With r²SCAN, we obtain for a (0 0 1) slab of monoclinic CeTe2I2 (#12) an adsorption energy of OH by r2SCAN of -0.21 eV, an adsorption energy of OOH by r2SCAN of 4.46 eV and an adsorption energy of OH less that of OOH by r2SCAN of -4.666 eV. With r²SCAN, we obtain for monoclinic Sc5Co (#12) a shear modulus of 32 GPa and a Young's modulus of 81 GPa. With AM05, we obtain for Ca substituting for Mg in MgHfN2 (I41/amd) (25% Ca) a theoretical widest gap near the Fermi level of 0.419 eV and a theoretical gap between filled and empty levels of 0.419 eV. With r²SCAN, we obtain for orthorhombic CsTeF5 (#62) a field gradient Vzz (Cs) of 2.96 ×10²¹ V/m², a field gradient's asymmetry (Cs) of 0.26, a quadrupole coupling size (Cs) of 0.246 MHz, a highest NQR line (Cs) of 0.052 MHz, a field gradient Vzz (Te) of -38.2 ×10²¹ V/m² and a field gradient's asymmetry (Te) of 0.02.